Calculated properties

We ran DFT-r2SCAN on a MoNaSbO$_5$(110) slab [P2$_1$/c] (O-terminated, with O, O, Mo and MoSbO beneath) and found that its surface energy γ is 0.39 J/m2.

We ran r²SCAN+rVV10 on the (100) surface of Cu2GeSe4 [I-42m] and found that its surface energy γ is 0.47 J/m2.

We ran DFT-r2SCAN on a ZrHfC(110) slab [Imma] and found that its surface energy γ is 1.93 J/m2.

When a Zr$_3$C$_2$Bi$_2$(0001) slab [R$\bar{3}$m] is calculated with DFT-r2SCAN, the surface energy γ is 0.05 J/m2.

When a SnZr$_2$(100) slab [P4/nmm] (6.1 Å thick film) is calculated with MACE-MPA-0 (machine-learned potential), the surface energy γ is 1.43 J/m2.

When a HfMnSb$_2$(10$\bar{1}$0) slab [P$\bar{3}$m1] (13.7 Å thick film) is calculated with DFT-r2SCAN (remark: doubtful: it includes the strain energy of another functional's geometry), the surface energy γ is 0.89 J/m2.

We ran DFT-r2SCAN on a Pt$_3$Ni$_2$(012) slab [P$\bar{1}$] and found that its surface energy γ is 1.83 J/m2.

We ran DFT-r2SCAN on a Ta$_3$BiO$_9$(10$\bar{2}$) slab [P2$_1$/m] (terminated by 2 O, with 2 O and O beneath) and found that its surface energy γ is 0.84 J/m2.

We ran DFT-r2SCAN on the (1-10) surface of ScIn24Al7N32 [P1] and found that its surface energy γ is 1.56 J/m2.

We ran DFT-r2SCAN on a Fe$_2$Sr$_2$OSe$_2$F$_2$(101) slab [I4/mmm] (terminated by half a plane of Fe, with Se beneath) and found that its surface energy γ is 0.70 J/m2.

We ran DFT-r2SCAN on a CoFe$_2$WP$_2$(001) slab [Pmn2$_1$] and found that its surface energy γ is 2.22 J/m2.

We ran DFT-r2SCAN on a bcc cobalt(211) slab and found that its surface energy γ is 2.73 J/m2. As measured, Co (Fm-3m) has a mean surface energy of 2.282 J/m² (high temperature, near melting point).

We ran DFT-r2SCAN on a Rh$_6$NbZr(10$\bar{1}$1) slab [P6$_3$/mmc] and found that its surface energy γ is 2.48 J/m2.

We ran DFT-HSE06 on the (100) surface of VNi5 [Cmmm] (5.2 Å film) (remark: doubtful: it includes the strain energy of another functional's geometry) and found that its surface energy γ is 2.60 J/m2.

When a SnSb$_4$As$_3$(10$\bar{1}$1) slab [R3m] is calculated with DFT-r2SCAN, the surface energy γ is 0.32 J/m2.

When a PdSr$_2$Sb$_2$(001) slab [C2/m] (Sr-terminated, with Sb beneath) is calculated with r²SCAN+rVV10, the surface energy γ is 0.59 J/m2.

When a post-perovskite magnesium metagermanate(011) slab is calculated with r²SCAN+rVV10, the surface energy γ is 1.49 J/m2.

We ran DFT-r2SCAN on a FeYSi$_2$(10$\bar{1}$) slab [P2$_1$/m] (Y-terminated, with Fe beneath) and found that its surface energy γ is 1.71 J/m2.

We ran r²SCAN+rVV10 on the (021) surface of RbTlGa2Te3 [P2/m] and found that its surface energy γ is 0.34 J/m2.

When an Au$_2$CuZr$_6$(010) slab [Fmmm] is calculated with DFT-PBEsol, the surface energy γ is 1.77 J/m2.

When an AgCu$_4$U(110) slab [F$\bar{4}$3m] (terminated by half a plane of Cu, with UCu$_2$Ag beneath) is calculated with DFT-r2SCAN, the surface energy γ is 1.62 J/m2.

We ran DFT-r2SCAN on the (001) surface of Hf2Ti3C4 [C2/m] and found that its surface energy γ is 2.20 J/m2.

When a Sn$_{15}$TiH$_{64}$(101) slab [P1] is calculated with r²SCAN+rVV10, the surface energy γ is 0.08 J/m2.

We ran r²SCAN+U on the (001) surface of Al2V4O9 [C2/c] (ending in V over 3 O) and found that its surface energy γ is 1.55 J/m2.